DFT results

When CaPdAu5 (I-4m2) is calculated with r²SCAN, the 11 component of the elastic stiffness tensor in Voigt notation is 159 GPa, the 12 component of the elastic stiffness tensor in Voigt notation is 114 GPa, the 13 component of the elastic stiffness tensor in Voigt notation is 88.7 GPa, the 33 component of the elastic stiffness tensor in Voigt notation is 198 GPa, the 44 component of the elastic stiffness tensor in Voigt notation is 18.7 GPa and the 66 component of the elastic stiffness tensor in Voigt notation is 48.6 GPa. When La2C2F (C2/c) is calculated with r²SCAN, the 44 component of the elastic stiffness tensor in Voigt notation is 35.0 GPa, the 55 component of the elastic stiffness tensor in Voigt notation is 31.0 GPa, the 66 component of the elastic stiffness tensor in Voigt notation is 19.4 GPa, the 15 component of the elastic stiffness tensor in Voigt notation is 4.0 GPa, the 25 component of the elastic stiffness tensor in Voigt notation is 6.4 GPa and the 35 component of the elastic stiffness tensor in Voigt notation is 14.8 GPa. We ran r²SCAN on Ca2Ta2O7 (Cmcm) and found that its 11 component of the elastic stiffness tensor in Voigt notation is 363 GPa, its 12 component of the elastic stiffness tensor in Voigt notation is 70.3 GPa, its 13 component of the elastic stiffness tensor in Voigt notation is 106 GPa, its 22 component of the elastic stiffness tensor in Voigt notation is 229 GPa, its 23 component of the elastic stiffness tensor in Voigt notation is 84.8 GPa and its 33 component of the elastic stiffness tensor in Voigt notation is 265 GPa. We ran r²SCAN on MnPt3Sb8 (R-3) and found that its 11 component of the elastic stiffness tensor in Voigt notation is 167 GPa, its 12 component of the elastic stiffness tensor in Voigt notation is 53.7 GPa, its 13 component of the elastic stiffness tensor in Voigt notation is 68.0 GPa, its 33 component of the elastic stiffness tensor in Voigt notation is 156 GPa, its 44 component of the elastic stiffness tensor in Voigt notation is 64.6 GPa and its 14 component of the elastic stiffness tensor in Voigt notation is 15.1 GPa. We ran r²SCAN on AgCuCdSiSe4 (I-4) and found that its 11 component of the elastic stiffness tensor in Voigt notation is 80.8 GPa, its 12 component of the elastic stiffness tensor in Voigt notation is 54.6 GPa, its 13 component of the elastic stiffness tensor in Voigt notation is 51.7 GPa, its 33 component of the elastic stiffness tensor in Voigt notation is 72.2 GPa, its 44 component of the elastic stiffness tensor in Voigt notation is 26.3 GPa and its 66 component of the elastic stiffness tensor in Voigt notation is 27.3 GPa. When SrAgAlF6 (P-31c) is calculated with r²SCAN, the 11 component of the elastic stiffness tensor in Voigt notation is 111 GPa, the 12 component of the elastic stiffness tensor in Voigt notation is 78.2 GPa, the 13 component of the elastic stiffness tensor in Voigt notation is 48.3 GPa, the 33 component of the elastic stiffness tensor in Voigt notation is 57.2 GPa, the 44 component of the elastic stiffness tensor in Voigt notation is 35.6 GPa and the 15 component of the elastic stiffness tensor in Voigt notation is 7.3 GPa. We ran r²SCAN on Rb4NaHg3F12 (Im-3m) and found that its 11 component of the elastic stiffness tensor in Voigt notation is 77.5 GPa, its 12 component of the elastic stiffness tensor in Voigt notation is 32.7 GPa and its 44 component of the elastic stiffness tensor in Voigt notation is 12.4 GPa. We ran r²SCAN on Mg3Pt2Ag (Cmmm) (remark: elastically unstable) and found that its 11 component of the elastic stiffness tensor in Voigt notation is 199 GPa, its 12 component of the elastic stiffness tensor in Voigt notation is 43.7 GPa, its 13 component of the elastic stiffness tensor in Voigt notation is 78.0 GPa, its 22 component of the elastic stiffness tensor in Voigt notation is 175 GPa, its 23 component of the elastic stiffness tensor in Voigt notation is 81.5 GPa and its 33 component of the elastic stiffness tensor in Voigt notation is 190 GPa. When Hf3NbC2As2 (P3m1) is calculated with r²SCAN, the 11 component of the elastic stiffness tensor in Voigt notation is 303 GPa, the 12 component of the elastic stiffness tensor in Voigt notation is 108 GPa, the 13 component of the elastic stiffness tensor in Voigt notation is 136 GPa, the 33 component of the elastic stiffness tensor in Voigt notation is 350 GPa, the 44 component of the elastic stiffness tensor in Voigt notation is 165 GPa and the 14 component of the elastic stiffness tensor in Voigt notation is -1.6 GPa. When BaSrYWO6 (P-1) is calculated with r2SCAN+U, the 45 component of the elastic stiffness tensor in Voigt notation is -0.2 GPa, the 46 component of the elastic stiffness tensor in Voigt notation is 2.8 GPa and the 56 component of the elastic stiffness tensor in Voigt notation is 7.2 GPa. We ran r²SCAN on skutterudite Ge3Ir2Se3 and found that its 11 component of the elastic stiffness tensor in Voigt notation is 220 GPa, its 12 component of the elastic stiffness tensor in Voigt notation is 66.8 GPa, its 13 component of the elastic stiffness tensor in Voigt notation is 73.5 GPa, its 33 component of the elastic stiffness tensor in Voigt notation is 216 GPa, its 44 component of the elastic stiffness tensor in Voigt notation is 81.5 GPa and its 14 component of the elastic stiffness tensor in Voigt notation is 8.1 GPa. When Ni2PtB (Cmcm) is calculated with r²SCAN, the 11 component of the elastic stiffness tensor in Voigt notation is 325 GPa, the 12 component of the elastic stiffness tensor in Voigt notation is 228 GPa, the 13 component of the elastic stiffness tensor in Voigt notation is 225 GPa, the 22 component of the elastic stiffness tensor in Voigt notation is 320 GPa, the 23 component of the elastic stiffness tensor in Voigt notation is 197 GPa and the 33 component of the elastic stiffness tensor in Voigt notation is 281 GPa. When ZrPdGe (Pnma) is calculated with r²SCAN, the 11 component of the elastic stiffness tensor in Voigt notation is 243 GPa, the 12 component of the elastic stiffness tensor in Voigt notation is 120 GPa, the 13 component of the elastic stiffness tensor in Voigt notation is 96.6 GPa, the 22 component of the elastic stiffness tensor in Voigt notation is 243 GPa, the 23 component of the elastic stiffness tensor in Voigt notation is 122 GPa and the 33 component of the elastic stiffness tensor in Voigt notation is 290 GPa. We ran r²SCAN on EuPdSn (Pnma) and found that its 44 component of the elastic stiffness tensor in Voigt notation is 31.6 GPa, its 55 component of the elastic stiffness tensor in Voigt notation is 19.7 GPa and its 66 component of the elastic stiffness tensor in Voigt notation is 24.9 GPa. We ran r²SCAN on Ca4Y3S8 (C2/m) and found that its 46 component of the elastic stiffness tensor in Voigt notation is -0.1 GPa. We ran r²SCAN on Ca2Co2Si2C (C2/m) and found that its 11 component of the elastic stiffness tensor in Voigt notation is 153 GPa, its 12 component of the elastic stiffness tensor in Voigt notation is 58.9 GPa, its 13 component of the elastic stiffness tensor in Voigt notation is 51.8 GPa, its 22 component of the elastic stiffness tensor in Voigt notation is 194 GPa, its 23 component of the elastic stiffness tensor in Voigt notation is 36.7 GPa and its 33 component of the elastic stiffness tensor in Voigt notation is 188 GPa. We ran r²SCAN on YPdAgSi2 (I-4m2) and found that its 11 component of the elastic stiffness tensor in Voigt notation is 193 GPa, its 12 component of the elastic stiffness tensor in Voigt notation is 75.9 GPa, its 13 component of the elastic stiffness tensor in Voigt notation is 97.8 GPa, its 33 component of the elastic stiffness tensor in Voigt notation is 208 GPa, its 44 component of the elastic stiffness tensor in Voigt notation is 68.3 GPa and its 66 component of the elastic stiffness tensor in Voigt notation is 58.6 GPa. We ran r²SCAN on dolomite-type BaTi(BO3)2 (R-3) and found that its 15 component of the elastic stiffness tensor in Voigt notation is -12.6 GPa. When LaCu2Al10 (Fmmm) is calculated with r²SCAN, the 11 component of the elastic stiffness tensor in Voigt notation is 163 GPa, the 12 component of the elastic stiffness tensor in Voigt notation is 53.8 GPa, the 13 component of the elastic stiffness tensor in Voigt notation is 62.1 GPa, the 22 component of the elastic stiffness tensor in Voigt notation is 177 GPa, the 23 component of the elastic stiffness tensor in Voigt notation is 73.7 GPa and the 33 component of the elastic stiffness tensor in Voigt notation is 102 GPa. We ran r²SCAN on Yb5Pd2 (C2/c) and found that its 46 component of the elastic stiffness tensor in Voigt notation is 0.2 GPa. We ran r²SCAN on Li5GaS4 (P21/m) and found that its 44 component of the elastic stiffness tensor in Voigt notation is 15.3 GPa, its 55 component of the elastic stiffness tensor in Voigt notation is 20.6 GPa, its 66 component of the elastic stiffness tensor in Voigt notation is 19.1 GPa, its 15 component of the elastic stiffness tensor in Voigt notation is 0.8 GPa, its 25 component of the elastic stiffness tensor in Voigt notation is -10.3 GPa and its 35 component of the elastic stiffness tensor in Voigt notation is 11.6 GPa. We ran r²SCAN on ordered Hf1.5Zr0.5Cu (P4mm) and found that its 11 component of the elastic stiffness tensor in Voigt notation is 207 GPa, its 12 component of the elastic stiffness tensor in Voigt notation is 72.3 GPa, its 13 component of the elastic stiffness tensor in Voigt notation is 96.0 GPa, its 33 component of the elastic stiffness tensor in Voigt notation is 171 GPa, its 44 component of the elastic stiffness tensor in Voigt notation is 68.8 GPa and its 66 component of the elastic stiffness tensor in Voigt notation is 47.2 GPa. When CoGaTeO6 (P42nm) is calculated with r2SCAN+U, the 11 component of the elastic stiffness tensor in Voigt notation is 299 GPa, the 12 component of the elastic stiffness tensor in Voigt notation is 197 GPa, the 13 component of the elastic stiffness tensor in Voigt notation is 146 GPa, the 33 component of the elastic stiffness tensor in Voigt notation is 511 GPa, the 44 component of the elastic stiffness tensor in Voigt notation is 136 GPa and the 66 component of the elastic stiffness tensor in Voigt notation is 221 GPa. When CaSe2 (I4/mcm) is calculated with r²SCAN, the 11 component of the elastic stiffness tensor in Voigt notation is 87.0 GPa, the 12 component of the elastic stiffness tensor in Voigt notation is 61.3 GPa, the 13 component of the elastic stiffness tensor in Voigt notation is 19.5 GPa, the 33 component of the elastic stiffness tensor in Voigt notation is 88.0 GPa, the 44 component of the elastic stiffness tensor in Voigt notation is 27.0 GPa and the 66 component of the elastic stiffness tensor in Voigt notation is 68.1 GPa. When GeS (P3m1) is calculated with r2SCAN+rVV10, the 11 component of the elastic stiffness tensor in Voigt notation is 91.1 GPa, the 12 component of the elastic stiffness tensor in Voigt notation is 22.5 GPa, the 13 component of the elastic stiffness tensor in Voigt notation is 11.8 GPa, the 33 component of the elastic stiffness tensor in Voigt notation is 20.6 GPa, the 44 component of the elastic stiffness tensor in Voigt notation is 8.9 GPa and the 14 component of the elastic stiffness tensor in Voigt notation is 1.1 GPa. We ran r²SCAN on SrMg11Au (C2/m) and found that its 46 component of the elastic stiffness tensor in Voigt notation is -0.1 GPa. We ran r²SCAN on Mn2FeNiN (P4/mmm) and found that its 11 component of the elastic stiffness tensor in Voigt notation is 327 GPa, its 12 component of the elastic stiffness tensor in Voigt notation is 78.4 GPa, its 13 component of the elastic stiffness tensor in Voigt notation is 90.8 GPa, its 33 component of the elastic stiffness tensor in Voigt notation is 346 GPa, its 44 component of the elastic stiffness tensor in Voigt notation is 79.4 GPa and its 66 component of the elastic stiffness tensor in Voigt notation is 88.1 GPa. When Mg3Au2Ga2 (Cmmm) is calculated with r²SCAN (remark: elastically unstable), the 11 component of the elastic stiffness tensor in Voigt notation is 130 GPa, the 12 component of the elastic stiffness tensor in Voigt notation is 72.5 GPa, the 13 component of the elastic stiffness tensor in Voigt notation is 52.6 GPa, the 22 component of the elastic stiffness tensor in Voigt notation is 90.2 GPa, the 23 component of the elastic stiffness tensor in Voigt notation is 67.6 GPa and the 33 component of the elastic stiffness tensor in Voigt notation is 93.5 GPa. We ran r²SCAN on Ba2Ag5BiS6 (C2/m) and found that its 46 component of the elastic stiffness tensor in Voigt notation is 1.5 GPa. When C3H14FGe2InN2O7 (P-1) is calculated with r2SCAN+rVV10, the 11 component of the elastic stiffness tensor in Voigt notation is 89.3 GPa, the 12 component of the elastic stiffness tensor in Voigt notation is 23.2 GPa, the 13 component of the elastic stiffness tensor in Voigt notation is 18.0 GPa, the 22 component of the elastic stiffness tensor in Voigt notation is 47.7 GPa, the 23 component of the elastic stiffness tensor in Voigt notation is 17.7 GPa and the 33 component of the elastic stiffness tensor in Voigt notation is 32.0 GPa. When Hg2CdO2(SO4) (P-1) is calculated with r²SCAN, the 44 component of the elastic stiffness tensor in Voigt notation is 14.5 GPa, the 55 component of the elastic stiffness tensor in Voigt notation is 6.4 GPa, the 66 component of the elastic stiffness tensor in Voigt notation is 19.7 GPa, the 14 component of the elastic stiffness tensor in Voigt notation is -8.9 GPa, the 15 component of the elastic stiffness tensor in Voigt notation is 1.1 GPa and the 16 component of the elastic stiffness tensor in Voigt notation is -2.9 GPa. When Sc5NiRu4 (P4/mmm) is calculated with r²SCAN, the 11 component of the elastic stiffness tensor in Voigt notation is 263 GPa, the 12 component of the elastic stiffness tensor in Voigt notation is 84.1 GPa, the 13 component of the elastic stiffness tensor in Voigt notation is 86.3 GPa, the 33 component of the elastic stiffness tensor in Voigt notation is 252 GPa, the 44 component of the elastic stiffness tensor in Voigt notation is 45.8 GPa and the 66 component of the elastic stiffness tensor in Voigt notation is 49.4 GPa.